Calculated properties

Within r²SCAN+rVV10, HgCdTe2 (P3m1) (T = 300 K) is found to have a phonon thermal conductivity along the a axis of 0.95 W/(m K), a lattice contribution to the b-axis thermal conductivity of 0.95 W/(m K) and a lattice thermal conductivity along the c axis of 0.91 W/(m K).